EuMgH4 (Cmc21) was studied in r²SCAN, where its ΔEf equals -0.49 eV/atom.
Within r²SCAN-L, MgCd5Se3Te3 (Pm) is found to have a ΔEf of -0.70 eV/atom.